Calculations on NiAgCu2 (P4/mmm) with DFT (LDA) (remark: without LO-TO splitting) yield a highest Γ-point phonon frequency of 257 1/cm.
In the lab, CaCl2 (Pnnm) shows a linear thermal expansion coefficient of 22.3 10⁻⁶/K (300 to 463 K). Calculations on orthorhombic CaCl2 (Pnnm) with DFT-PBEsol (remark: doubtful) yield a mean linear expansion coefficient α at 300 K of 25.03 ppm/K.
With DFT (r2SCAN), we obtain for LiTcAl2 (Fm-3m) a volumetric mass density of 4.77 g/cc, a cohesive energy of 4.03 eV per atom and a DOS at the Fermi level of 0.368 per eV per atom.
Calculations on Ca4Rh5Si3 (C2/m) with DFT (r2SCAN) yield a magnetic moment per atom of 0.00 μB/atom.
Experiment gives CaGa2Se4 (BaIn2Se4 type, Fddd) a density of 4.68 g/cm³ (directly measured density). Calculations on CaGa2Se4 (Cc) with r2SCAN+D3 yield a volumetric mass density of 4.65 g/cc and a decomposition energy ΔE_d (compound minus competing phases) of 42 meV per atom.
Calculations on AcVO4 (I41/a) with DFT (r2SCAN) yield a volumetric mass density of 6.55 g/cc and a cohesive energy of 6.53 eV per atom.
With DFT-PBE, we obtain for the V_As^× defect (site 1 of 4) in Ga3AlAs4 (P3m1) (32 atoms per supercell) (remark: doubtful: the moment doesn't fit the electron count, so bands are partly filled on this k-mesh) a calculated highest occupied to lowest unoccupied eigenvalue gap of 0.000 eV.
With PBE+rVV10L, we obtain for a sheet of InGaS2 (two layers, parallel, S over In) a calculated lowest direct bandgap of 1.441 eV.
With DFT (r2SCAN), we obtain for Ru8B7P (Pmm2) a formation energy from the elements of -0.36 eV per atom.
With DFT (r2SCAN), we obtain for Cu2FeO4 (I41/amd) a formation energy from the elements of -1.03 eV per atom.
With DFT (r2SCAN), we obtain for Pt4CuGaGe (P4/mmm) a formation energy from the elements of -0.48 eV per atom.
Calculations on TaW2S6 (Cm) with r2SCAN with spin-orbit coupling yield a mean spin-splitting energy ⟨ΔE⟩ at E_F (r²SCAN) of 178 meV.
With Boltzmann equation in PET-MAD, on a structure that the potential relaxed and DFT didn't, we obtain for InGaO3 (P63/mmc) (temperature: 300) a MLIP-BTE ⟨κ_lat⟩ at 300 K of 22.39 W m⁻¹ K⁻¹, a lattice contribution to the thermal conductivity at 300 K, maximum over all directions (Boltzmann transport, machine-learnt potential) of 24.41 W m⁻¹ K⁻¹, a smallest eigenvalue of κ_lat (ML potential, phonon BTE, T = 300 K) of 18.34 W m⁻¹ K⁻¹, a lattice thermal conductivity anisotropy ratio κ_max/κ_min at 300 K (BTE, machine-learned potential) of 1.33, a direction-averaged LTC in the isotopically pure limit at 300 K (MLP-based phonon BTE) of 22.52 W m⁻¹ K⁻¹ and a phonon ⟨Γ/ω⟩ at 300 K (MLIP, BTE) of 1.5 %.
Calculations on U2O2Cl5 (Cmmm) with r2SCAN+rVV10 yield a volumetric mass density of 4.75 g/cc, a decomposition energy ΔE_d (compound minus competing phases) of 18 meV per atom and a cohesive energy of 5.28 eV per atom.
With DFT-PBE, we obtain for LiZnPS4 (I-4) a bulk modulus K of 30 GPa.
Calculations on PrSmO2Te (P4/nmm) (temperature: 300, mass of: Te, mass: 209.0) with Boltzmann equation in r2SCAN, with Te's mass set to 209 yield an average lattice thermal conductivity at 300 K (BTE, r2SCAN) with the atomic mass of one element changed of 5.30 W m⁻¹ K⁻¹, a lattice thermal conductivity along the most conductive direction at 300 K (BTE, r2SCAN, atomic mass of one element changed) of 6.91 W m⁻¹ K⁻¹, a κ_lat along the lowest-conductivity axis (T = 300 K, BTE, r²SCAN, mass of one atomic species changed) of 2.09 W m⁻¹ K⁻¹, a ratio of maximum to minimum directional lattice thermal conductivity at 300 K from the Boltzmann transport equation with r2SCAN and an altered atomic mass for one element of 3.31, a direction-averaged κ_L at 300 K without isotope scattering (r2SCAN phonon BTE, modified atomic mass for one element) of 5.40 W m⁻¹ K⁻¹ and an average frequency-normalised phonon broadening at 300 K from Boltzmann transport in r2SCAN with a modified mass for one element of 1.5 %.